| formula | space group | case | theory | result |
|---|---|---|---|---|
| BaNd2PtO5 | P4/mbm | temperature: 300 | Boltzmann equation in PET-OMat, on a structure that the potential relaxed and DFT didn't | share of the lattice thermal conductivity that is tunnelling between modes at 300 K by the Boltzmann equation in a learned potential 19.20 %; share of the heat-carrying phonons' scattering that is by four-phonon collisions at 300 K by the Boltzmann equation in a learned potential 12.1 %; free path beyond which half of the heat is carried at 300 K by the Boltzmann equation in a learned potential 5.5 nm; lattice thermal conductivity along a at 300 K by the Boltzmann equation in a learned potential 2.09 W/(m K); lattice thermal conductivity along b at 300 K by the Boltzmann equation in a learned potential 2.09 W/(m K); lattice thermal conductivity along c at 300 K by the Boltzmann equation in a learned potential 2.64 W/(m K) |
| monolayer antimonene/Mo(110) interface | - | - | r2SCAN+rVV10 | unrelaxed work of separation 1.79 J/m²; spacing 2.52 Å; work function of the contact 4.63 eV; change of vacuum level on adding the sheet -0.288 eV |